First-principles data

Au2 O16 S4 Sr1 (C2/m) / r²SCAN / unit cell volume 702.4 Å³ / number of formula units Z 2
K3Mo4O12 (Im-3m) / r²SCAN / unit cell volume 469.3 Å³ / number of atoms in the cell 38 / volume per atom 12.35 Å³
Fe2 Mn2 N1 (P4/mmm) / HSE / unit cell volume (Z = 1) 61.39 Å³
Ni1 P1 Sc1 (P63/mmc) / DFT-LDA / unit cell volume (6 atoms) 83.88 Å³